crystal	space group	theory	mean Bader atomic volume of strontium [Å³]	mean Bader atomic volume of zinc [Å³]	mean Bader atomic volume of zirconium [Å³]	mean Bader atomic volume of selenium [Å³]
Sr2ZnZrSe5	Cmc2_1	r2SCAN+rVV10	19.0	14.1	13.7	32.7